{"formula": "Mg2ScPd3", "sg": "P4/mmm", "xc": "r2SCAN+SOC", "unit cell volume (Z = 1) [Å³]": 98.98}
{"formula": "β-Ge3N4", "xc": "PET-MAD-S 1.6 (machine-learned potential)", "cell volume (Z = 2) [Å³]": 172.3}
{"formula": "In3AlAs3Sb", "sg": "Pmm2", "xc": "DFT-PBEsol", "volume of the unit cell [Å³]": 226.6, "number of formula units Z": 1}
{"formula": "ZnPtF6", "sg": "R-3", "xc": "DFT (r2SCAN)", "volume of the unit cell (hexagonal axes) [Å³]": 295.0, "number of formula units Z": 3}
{"formula": "Tl4I3Br", "sg": "Im-3m", "xc": "r2SCAN+rVV10", "unit-cell volume [Å³]": 564.6, "number of formula units Z": 2}
{"formula": "YCu4Ga6", "sg": "P-6m2", "xc": "DFT (r2SCAN)", "unit cell volume [Å³]": 170.2, "number of atoms in the cell": 11, "volume per atom [Å³]": 15.47}
{"formula": "Ni5Pd3", "sg": "P4/mmm", "xc": "DFT (r2SCAN)", "unit cell volume [Å³]": 98.16, "number of atoms in the cell": 8, "volume per atom [Å³]": 12.27}
{"formula": "Zr4MnIr3", "sg": "I4/mmm", "xc": "DFT (r2SCAN)", "unit-cell volume (16 atoms) [Å³]": 289.1, "volume per atom [Å³]": 18.07}